Simulation summary

crystal; symmetry; system; functional; remark; result
Fe-langasite Fe3NbO14Si2Sr3; -; Ge_Si defect, 1-in-6 replacement; DFT-r2SCAN; not the ground state; "cell length a 8.328 Å; lattice parameter c 5.150 Å; doped-site bond distance d_avg, averaged over the 4 nearest neighbours 1.757 Å; relative change in mean atomic volume 0.437 %"
CdPPt5; P4/mmm; -; DFT-PBEsol; -; lowest zone-centre optic mode frequency (negative when imaginary) 61.50 1/cm